DFT results

Formula, Symmetry, Case, Functional, Result
orthorhombic lanthanum ruthenium silicide LaRu2Si, #63, -, PBEsol, density of states within about 0.2 eV of the Fermi energy 0.640 states/eV per atom
Nb3Ru, Cmcm, "(001) surface, 9.0 Å film", LDA, density of states within about 0.2 eV of the Fermi energy 1.016 states/eV per atom
tetragonal Sc-Ti-Pd compound ScTiPd2, #123, -, v2-sregTM, density of states within about 0.2 eV of the Fermi energy 1.172 states/eV per atom; ⟨vF⟩ 3.234 10⁵ m/s
tetragonal La-Pd-Au-Sn compound LaPdAuSn2, #129, -, TPSS, density of states within about 0.2 eV of the Fermi energy 0.407 states/eV per atom